Q: What does r2SCAN, intrinsic part, bands filled at 300 K give for Pd₄Rh₄Ge (I4/mmm, no. 139)?
A: The σSH (r2SCAN) is 1279 ħ/e S/cm and the SHC for spin along the spin-current direction (r2SCAN) is 311 ħ/e S/cm.